First-principles data

Within r2SCAN meta-GGA, Ba2CaPt2 (Immm, No. 71) is found to have a worst-axis resistivity scaling figure of merit ρ0 × λ of 34.1 ×10⁻¹⁶ Ω m².
Within GGA-PBEsol, Fe5Ni (P4/mmm, No. 123) (remark: not the ground state) is found to have a lowest q = 0 optical phonon frequency ν_opt (minus sign if imaginary) of 82.86 cm^-1.
SrFeOSe (Pnma, No. 62) was studied in r2SCAN meta-GGA, where its dNN(Fe–O) equals 1.89 Å, its dNN(Sr–O) equals 2.47 Å and its dNN(Fe–Se) equals 2.59 Å.
TiFe5 (Cmmm) was studied in r2SCAN meta-GGA, where its theoretical energy gap equals 0.0 eV.
TiNi9Sb2 (P4/mmm, No. 123) was studied in r2SCAN meta-GGA, where its N(EF) with SOC equals 0.69 per eV per atom.
Ho(C2O4)F·4H2O (C2/c, No. 15) was studied in r²SCAN+rVV10, where its density-of-states mass of conduction electrons equals 12 m0, its effective conduction band density of states (300 K) equals 1e+21 per cm³, its gap to the next-higher conduction band equals 0.00 eV, its effective mass of holes equals 13 m0, its density-of-states mass md* for holes equals 15 m0 and its effective DOS Nv (T = 300 K) equals 1.5e+21 per cm³.
Within r²SCAN+rVV10, La4O4Se3(110) (Amm2) with a Si3Ge(112) (P-4m2) [diamond structure (110)] overlayer is found to have a work of separation of 1.75 J/m2, a smallest cross-interface atomic separation of 1.62 Å and a dipole-induced potential shift at the interface of 0.974 eV.
Ti2MoZr6N3 (C2/m, No. 12) (uniaxial ε_[010] = -3%, ε⊥ = 0) was studied in PET-MAD-S 1.6 (machine-learned potential), where its lowest q = 0 optical phonon frequency ν_opt (minus sign if imaginary) equals 85.08 cm^-1.
Within HSE06 hybrid DFT, Au2SbCuIn2 (P-4m2) (remark: without LO-TO splitting) is found to have a top zone-centre optical mode of 151 cm^-1.
Within r²SCAN+rVV10, Sc3CF3 (R-3, No. 148) is found to have a spectral width of the indefinite-permittivity range of 0.36 eV and an absorptive part ε2 of the interband dielectric function averaged from 800 to 2500 nm of 5.1.
Cs2Mn3S4 (Ibam, No. 72) was studied in r²SCAN+rVV10, where its ΔHf equals -1.3 eV per atom.
Within r²SCAN+U, Ba2FeScO5 (Cmc21, No. 36) is found to have an elastic stiffness constant C11 of 193 GPa, an elastic stiffness constant C12 of 58.1 GPa, an elastic stiffness constant C13 of 49.2 GPa, an elastic stiffness constant C22 of 110 GPa, an elastic stiffness constant C23 of 80.9 GPa and an elastic stiffness constant C33 of 107 GPa.
The (10-10) face of SrAu2AgZn2 (P-3m1, No. 164) (7.7 Å thin film) was studied in MS-B86bl (remark: doubtful: it includes the strain energy of another functional's geometry), where its surface energy equals 1.0 J/m2.
Within HSE06 hybrid DFT, a nearest-neighbor Mg_B–C_B pair in cubic boron nitride is found to have a binding energy Eb (energy cost of separating the pair) for C_B• + Mg_B× -> (C_B-Mg_B)• of 0.29 eV, a binding energy Eb (energy cost of separating the pair) for C_B• + Mg_B′ -> (C_B-Mg_B)× of 0.80 eV and a binding energy Eb (energy cost of separating the pair) for C_B′ + Mg_B′ -> (C_B-Mg_B)′′ of 0.06 eV.
Within GGA-PBEsol, SrLa2Ag3Au3 (P-62m, No. 189) is found to have an average volume per atom of 24 Å³/atom.
Within r²SCAN+rVV10, C2H3N5O2 (P21/c) is found to have an average net Bader charge per C atom of 0.89 e, an average net Bader charge per H atom of 0.11 e, an average net Bader charge per O atom of -0.47 e and an average net Bader charge per N atom of -0.23 e.